First-principles data

When Kr (Pm-3n) (under 1.5 GPa) is calculated with HSE06+D3, the volume is 41.2 Å³ per atom.
When Zn on Sn's site in inverse spinel Zn2SnO4 (Imma) (in the growth that favours it most) is calculated with r²SCAN with HSE06 band edges (remark: further charges may be stable), the formation energy with Fermi level at valence band top (charge +1) is 3.45 eV, the formation energy with Fermi level at valence band top (charge 0) is 3.61 eV, the formation energy with Fermi level at valence band top (charge -1) is 3.65 eV and the formation energy with Fermi level at valence band top (charge -2) is 5.27 eV.
We ran r²SCAN on B1 Ni6 P2 (P-62m) and found that its plasma frequency is 3.80 eV, its rms Fermi velocity is 5.04 ×10⁵ m/s, its resistivity times mean free path is 17.8 ×10⁻¹⁶ Ω m², its lowest plasma frequency is 3.09 eV, its highest plasma frequency is 4.11 eV and its resistivity times mean free path along best axis is 15.3 ×10⁻¹⁶ Ω m².
We ran MACE-MPA-0+D3(BJ) (machine-learned potential) on Hf1 O8 Ti1 Zr2 (Pm) (+2% (001) biaxial strain) and found that its energy relative to the unstrained cell is 4.374 meV/atom and its mean in-plane stress, positive in tension is 1.705 GPa.
When Se-Sb-Ge glass (30 at.% Sb and 26 at.% Ge, balance Se) is calculated with r²SCAN+rVV10 (remark: a learned potential made the glass; its conductivities tend to be high), the Cahill-Pohl minimum thermal conductivity at 300 K is 0.32 W/(m K), the Cahill-Pohl minimum thermal conductivity at high temperature is 0.32 W/(m K), the longitudinal speed of sound is 2.60 km/s and the transverse speed of sound is 1.43 km/s.
We ran GW (G0W0 from r²SCAN) on InSiTe3 (C2/m) and found that its calculated least direct gap is 1.31 eV, its quasiparticle weight at valence top is 0.75, its quasiparticle weight at conduction bottom is 0.78, its calculated band gap with spin-orbit coupling is 1.08 eV and its calculated least direct gap with spin-orbit coupling is 1.30 eV.
We ran HSE on Mo3As (Pm-3n) and found that its volume is 14.8 Å³ per atom.
When Be2SnSiP4 (I-4) is calculated with HSE, the electronic permittivity is 8.93, the refractive index is 2.99, the birefringence is 0.037, the reflectance below the gap is 0.249 and the electronic polarisability is 25.3 Å³ per formula unit.
We ran r²SCAN on rock-salt NdN and found that its energy of formation is -1.59 eV per atom. As measured, it has a formation enthalpy of -73 kcal/mol (NaCl type).
When Cu1 Ga1 I4 (I-4) (keeping the CuAlI4 lattice) is calculated with GGA-PBEsol, the mean distance to the nearest neighbour is 2.573 Å and the mean distance from the Ga site to its 4 nearest neighbours is 2.579 Å.
When BaYGa2 (P4/mmm) is calculated with r²SCAN, the states at the Fermi level is 0.60 per eV per atom.
We ran r²SCAN on Br4 Ca1 Na2 (I4/mmm) and found that its energy of formation is -1.96 eV per atom.
When Ba2AuIn3Sn4 (P-4m2) is calculated with r²SCAN, the states at the Fermi level per eV per atom of its element (Ba 5d) is 0.23, the states at the Fermi level per eV per atom of its element (Au 5d) is 0.068, the states at the Fermi level per eV per atom of its element (In 5s) is 0.079, the states at the Fermi level per eV per atom of its element (In 5p) is 0.19, the states at the Fermi level per eV per atom of its element (Sn 5s) is 0.059 and the states at the Fermi level per eV per atom of its element (Sn 5p) is 0.34.
We ran r²SCAN with the coupling to phonons on hexagonal PtPb and found that its Sommerfeld coefficient γ in r2SCAN is 4.00 mJ/(mol K²).
We ran r²SCAN on HfNi2Ga on β-Ga2O3(-201) and found that its interface energy is -0.58 J/m².
We ran r²SCAN on P5 Sc1 (P21/m) and found that its bulk over shear modulus is 1.37, its longitudinal sound speed is 6.96 km/s, its transverse sound speed is 4.23 km/s, its mean sound speed is 4.67 km/s, its Debye temperature is 524 K and its minimum lattice thermal conductivity is 1.2 W/(m K).